First-principles data

GGA-PBE gives Al3Bi4Ga (P-43m) a cell volume of 267.5 Å³ and a number of atoms in the cell of 8.
PBE+D3(BJ) predicts that INbP (P-6m2) has a cell volume (Z = 2) of 130.3 Å³ and a volume per atom of 21.72 Å³.
LAK gives KCNSe (Pbcm) a cell volume of 356.6 Å³, a number of atoms in the cell of 16 and a volume per atom of 22.28 Å³.
GGA-PBEsol gives AlCa3O (Pm-3m) a cell volume (5 atoms) of 109.5 Å³.
PET-OMat-S (machine-learned potential) predicts that Co3MoTi4 (P4/mmm) has a cell volume (Z = 1) of 110.9 Å³.
SevenNet-0+D3(BJ) (machine-learned potential) gives YGaAlN3 (I4mm) a cell volume (12 atoms) of 134.9 Å³.
HSE gives C3HfZr2 (P3m1) a cell volume (Z = 1) of 97.13 Å³.
r²SCAN gives Y2Ag2ZnHgGa4 (C222) a cell volume of 389.9 Å³ and a number of atoms in the cell of 20.
PW91 gives TaNbSi (P3m1) a cell volume (Z = 1) of 53.39 Å³.
HSE06+D3(BJ) predicts that WTe2 (Pmn21) has a cell volume (12 atoms) of 285.1 Å³ and a volume per atom of 23.76 Å³.
GGA-PBE predicts that AlIn2O6Sc (P-6m2) has a cell volume (10 atoms) of 123.3 Å³.
GGA-PBEsol predicts that CoO2Pt (R-3m) has a cell volume (hexagonal axes) of 120.9 Å³ and a number of atoms in the cell of 12.
r²SCAN+rVV10 gives Ba5I2Tl2 (Cmce) a cell volume of 1561 Å³ and a number of atoms in the cell of 36.
HSE predicts that B2GaSTi4 (P-6m2) has a cell volume (Z = 1) of 110.9 Å³.
r²SCAN predicts that BeMg3Te4 (P-43m) has a cell volume of 245.7 Å³ and a number of formula units Z of 1.
MACE-MPA-0 (machine-learned potential) predicts that B2MoNi (P2_1/m) has a cell volume of 73.89 Å³ and a number of atoms in the cell of 8.